{"compound": "orthorhombic Fe₃NiB₂", "space_group": "#42", "method": "LDA", "total magnetic moment [μB/formula unit]": 5.60}
{"compound": "BiI3", "space_group": "R-3c", "method": "r2SCAN+rVV10", "magnetic moment [μB per formula unit]": 0.00}
{"compound": "cubic TcMnGa₂", "space_group": "#225", "method": "PBE", "total magnetic moment [μB per formula unit]": 3.05}
{"compound": "trigonal Na₄Mn₂Sc₃RhO₁₀", "space_group": "#156", "method": "r²SCAN", "magnetic moment [μB per formula unit]": 0.00}
{"compound": "hexagonal KCaCu₂P₂", "space_group": "#194", "method": "r²SCAN", "total magnetic moment [μB/formula unit]": 0.00}
{"compound": "Fe3P", "space_group": "I-4", "method": "optB86b-vdW", "total magnetic moment [μB/formula unit]": 5.50}
{"compound": "monoclinic EuNbO₄", "space_group": "#15", "method": "r²SCAN", "magnetic moment [μB/formula unit]": 6.0}
{"compound": "orthorhombic Ca₃Ni₅In", "space_group": "#74", "method": "PBE", "net magnetic moment [μB per formula unit]": 0.00}
{"compound": "tetragonal Ba₄Bi₂Te", "space_group": "#139", "method": "r²SCAN", "net magnetic moment [μB per formula unit]": 0.00}
{"compound": "orthorhombic Cu₆ZnGe", "space_group": "#25", "method": "r²SCAN", "magnetic moment per formula unit [μB]": 0.00}
{"compound": "rhombohedral Co₃In₂Te₂", "space_group": "#166", "method": "LDA", "remark": "another spin order may be lower", "magnetic moment [μB/formula unit]": 1.30}
{"compound": "trigonal SrMnWO₆", "space_group": "#149", "method": "BEEF-vdW", "magnetic moment [μB/formula unit]": 3.00}